Calculations on trigonal NbSi₄C₃Ge₂ in #156 with GFN1-xTB (tight binding) yield a unit cell volume (Z = 1) of 145.2 Å³.

Calculations on BaAgTeBr in P4/nmm with r2SCAN+rVV10 yield a unit-cell volume (8 atoms) of 241.4 Å³.

Calculations on In3GaP4 in P-43m with PET-OMAD-S (machine-learned potential) yield a unit cell volume of 192.2 Å³ and a number of atoms in the cell of 8.

Calculations on monoclinic Ag₃PuCl₈ (silver plutonium chloride) in #12 with r2SCAN+rVV10 yield a unit cell volume of 604.3 Å³ and a number of formula units Z of 2.